DFT results

PBEsol run on Bi1 Mg2 N3 (space group #36) finished: conventional cell volume = 346.1 Å³, number of atoms in the cell = 24
r2SCAN run on Ca1 Li4 Zn1 (space group #65) finished: conventional cell volume = 262.2 Å³, number of formula units Z = 2
revPBE run on Lu2 P3 Rb3 (space group #166) finished: conventional cell volume (hexagonal axes) = 1019 Å³, number of atoms in the cell = 24
SCAN run on samarium aluminate perovskite finished: conventional cell volume = 207.4 Å³, number of atoms in the cell = 20
PET-OMAD-S (machine-learned potential) run on Ge2 Pd2 Pt1 Zr1 (space group #10) finished: conventional cell volume = 192.4 Å³, number of formula units Z = 2
r2SCAN run on Sr2BiOsO6 (space group C2/m) finished: conventional cell volume (Z = 2) = 289.2 Å³, volume per atom = 14.46 Å³
SevenNet-l3i5 (machine-learned potential) run on cubic Pb2ScNbO6 (space group Fm-3m) finished: conventional cell volume = 556.4 Å³, number of formula units Z = 4
r2SCAN+U run on Co1 F3 Na1 (space group #11) finished: conventional cell volume (10 atoms) = 113.7 Å³, volume per atom = 11.37 Å³